tetragonal iron monophosphide (I4/mmm) / PBEsol / cell volume V 49.41 Å³ / number of atoms in the cell 4
monoclinic ordered Sn0.875Ge0.125O (Cm) / LDA / volume of the conventional unit cell 525.9 Å³ / number of atoms in the cell 32
rhombohedral Ta2W3 intermetallic (R-3m) / PBEsol / volume of the conventional unit cell (hexagonal axes) 245.3 Å³ / number of formula units Z 3 / volume per atom 16.35 Å³
tetragonal Ti4RhPd intermetallic (P4/mmm) / r2SCAN / conventional cell volume (6 atoms) 93.42 Å³ / volume per atom 15.57 Å³